PET-OMat-S (machine-learned potential) gives B2Al5As4P3 (space group R3m) an elastic constant C44 of 40.74 GPa, a Poisson's ratio (Hill average) of 0.265, a Vickers hardness (empirical estimate) of 6.862 GPa, a longitudinal speed of sound in a polycrystal of 6.550 km/s, a transverse speed of sound in a polycrystal of 3.706 km/s and an elastic Debye temperature of 454.4 K.

MACE-MPA-0 (machine-learned potential) predicts that U2KTe6 (space group Immm) has a formation energy of -0.7 eV per atom.

r²SCAN gives interstitial C in amorphous SrTiO3 (mean over sites) (remark: the same calculation in HSE06 failed its lab check; a learned potential made the glass) a transition level above valence band (-1/-3) of 3.42 eV, a transition level above valence band (-2/-4) of 3.60 eV, a transition level above valence band (+2/-1) of 2.80 eV, a transition level above valence band (+1/-2) of 2.87 eV and a transition level above valence band (+2/-2) of 2.88 eV.

r²SCAN gives Ga7Ni8Ge (space group R3) a density of 8.74 g/cm³, an energy above competing phases of 1 meV/atom, a cohesive energy of 4.20 eV/atom and a states at Fermi level of 0.15 per eV per atom.

HSE gives UYbPo4 (space group Imm2) a calculated band gap of 0.0 eV.

r2SCAN shifted to the HSE06 gap gives Zn2ZrF8 (space group C2/m) a refractive index at 589 nm (nearly perpendicular to the ab plane) of 1.51, a refractive index at 589 nm (along b) of 1.54 and a refractive index at 589 nm (at 3° from a) of 1.54.

r²SCAN gives Ca3Hf2ZrN6 (space group C2/m) a static dielectric constant of 66.

r²SCAN gives Y3Fe7Co2 (space group R-3m) a mean Bader charge (Y) of 1.50 e, a mean Bader charge (Fe) of -0.48 e and a mean Bader charge (Co) of -0.58 e.

r²SCAN predicts that CeMnSi2 (space group Cmcm) has an electrons per atom (filled shells, Ce 5d) of 2.4, a band centre from the Fermi level (filled shells, Ce 5d) of -2.76 eV, an electrons per atom (filled shells, Ce 4f) of 1.1, a band centre from the Fermi level (filled shells, Ce 4f) of -0.41 eV, an electrons per atom (filled shells, Mn 3d) of 5.6 and a band centre from the Fermi level (filled shells, Mn 3d) of -3.02 eV.

r2SCAN+rVV10 predicts that InHgLiSb2 (space group R3m) has a formation energy of -0.3 eV per atom.

r2SCAN+U predicts that AlVW2O8 (space group P2/c) has a rms displacement at 298 K (Al, a) of 0.058 Å, a rms displacement at 298 K (Al, b) of 0.064 Å, a rms displacement at 298 K (Al, c) of 0.062 Å, a rms displacement at 298 K (V, a) of 0.054 Å, a rms displacement at 298 K (V, b) of 0.056 Å and a rms displacement at 298 K (V, c) of 0.057 Å.

r2SCAN+rVV10 predicts that C12H24AgI3S6 (space group C2/m) has an elastic constant (C46) of -1.1 GPa.

an optimally tuned hybrid (PBE-based) gives MgCd2ZnTe4 (space group I-4) a tuned share of exact exchange at short range of 36.5 % and a spread of the Wannier function that it's tuned on of 3.46 Å².

r²SCAN gives Al15Mg2Ca2 (space group R-3m) a states at the Fermi level per eV per atom of its element (Ca 3d) of 0.29 and a states at the Fermi level per eV per atom of its element (Al 3p) of 0.25.

r²SCAN gives a neutral F vacancy in Zn3Sb4O6F6 (space group I-43m) (F-rich) a formation energy of 5.3 eV.

r²SCAN predicts that In8Ni4Y (space group I4/mmm) has an interband ε2 (3 eV) of 17 and an interband ε2 (5 eV) of 9.1.

r²SCAN predicts that Bi2ZnK4 (space group C222_1) has a powder d of 9.70 pm/V, a largest d with pump and harmonic polarised alike of 13.3 pm/V and a Miller ratio of 0.060 pm/V.

r²SCAN gives Sn2CuIn (space group P4/mmm) a formation energy of 0.3 eV per atom.

HSE predicts that a substitutional Al impurity at the Be site in BeSiAsP (space group I2_12_12_1) has a transition level above valence band (+1/0) of 1.48 eV and a transition level below conduction band (+1/0) of 0.05 eV.

r2SCAN+U+rVV10 predicts that RbV2Br6 (space group C2/m) has a plasma frequency of 0.37 eV, a rms Fermi velocity of 0.75 ×10⁵ m/s, a resistivity times mean free path of 310 ×10⁻¹⁶ Ω m², a lowest plasma frequency of 0.09 eV, a highest plasma frequency of 0.53 eV and a resistivity times mean free path along best axis of 150 ×10⁻¹⁶ Ω m².

r²SCAN gives Cu2MgSiSe3S (space group Cm) a largest shear thickness coupling k2 of 0.9 %, a largest clamped film e31f of 0.23 C/m² and a largest harvesting figure of 0.7 GPa.

HSE predicts that RbNaPb2Bi2 (space group P3m1) (on the lattice of RbNaPb2Sb2) has a mean distance to the nearest neighbour of 3.176 Å and a mean distance from the Bi site to its first shell of neighbours of 3.113 Å.

r²SCAN gives Pb12Li4SiO16 (space group I-43m) a net magnetic moment of 0.0 μB per atom.

HSE gives tetragonal MoGe2 (-1.6% uniaxial strain along [001]) a lowest optical phonon at the zone centre (negative if imaginary) of 189.1 cm⁻¹.

r²SCAN gives ordered NaLiPS3 (space group C2/m) a hole mass (along b) of 0.86 m_e, a hole mass (at 10° from [101]) of 2.4 m_e and a hole mass (at 14° from [10−1]) of 5.1 m_e.

HSE gives a substitutional Ba impurity at the K site in AuK2P (space group Cmcm) a transition level above valence band (+1/0) of 1.46 eV and a transition level below conduction band (+1/0) of 0.04 eV.

r²SCAN predicts that MgZnGeO4 (space group P4122) has a mean on site force constant (Mg) of 206 N/m, a mean on site force constant (Zn) of 170 N/m, a mean on site force constant (Ge) of 440 N/m and a mean on site force constant (O) of 250 N/m.

PET-OMat-S (machine-learned potential) predicts that MoBaPO6 (space group P-31c) (remark: without LO-TO splitting) has a highest zone-center phonon frequency of 773 cm⁻¹.

r²SCAN predicts that Hf2BSe (space group R-3m) has a formation energy of -1.1 eV per atom.

r2SCAN+rVV10 with HSE06 band edges gives interstitial H in MgCd3Te4 (space group I-42m) a transition level above valence band (+1/-1) of 1.14 eV and a transition level below conduction band (+1/-1) of 0.87 eV.

r²SCAN gives CrSrNaH6 (space group F-43m) a formation energy of -0.4 eV per atom.

r²SCAN predicts that GaV4AsN2 (space group P-6m2) has a permittivity at 633 nm (ε1) of -0.39 and a permittivity at 633 nm (ε2) of 20.